DFT results

Au$_7$InGa$_6$O$_{14}$ [R$\bar{3}$, No. 148], temperature: 300, grain: 50; Boltzmann equation in PET-MAD, on a structure that the potential relaxed and DFT didn't; mean phonon thermal conductivity κ$_{ph}$ at 300 K from the Peierls-Boltzmann equation with a learned interatomic potential: 11.16 W m-1 K-1; lattice thermal conductivity along the most conductive direction at 300 K from the Boltzmann transport equation with a machine-learned potential: 15.50 W m-1 K-1; phonon thermal conductivity κ$_{ph}$ in the direction where it is lowest, from the Boltzmann equation with an ML potential at 300 K: 8.98 W m-1 K-1; κ$_{ph}$ anisotropy ratio (max/min, 300 K, MLFF + BTE): 1.73; isotopically pure mean κ$_L$ at 300 K (MLIP, BTE): 11.19 W m-1 K-1; mean relative phonon linewidth at 300 K (BTE, machine-learning potential): 1.65 %
RbBaSb [P$\bar{6}$2m, No. 189], temperature: 300; Boltzmann equation in PET-MAD, on a structure that the potential relaxed and DFT didn't; mean phonon thermal conductivity κ$_{ph}$ at 300 K from the Peierls-Boltzmann equation with a learned interatomic potential: 0.80 W m-1 K-1; lattice thermal conductivity along the most conductive direction at 300 K from the Boltzmann transport equation with a machine-learned potential: 0.81 W m-1 K-1; phonon thermal conductivity κ$_{ph}$ in the direction where it is lowest, from the Boltzmann equation with an ML potential at 300 K: 0.80 W m-1 K-1; κ$_{ph}$ anisotropy ratio (max/min, 300 K, MLFF + BTE): 1.01; isotopically pure mean κ$_L$ at 300 K (MLIP, BTE): 0.81 W m-1 K-1; mean relative phonon linewidth at 300 K (BTE, machine-learning potential): 2.60 %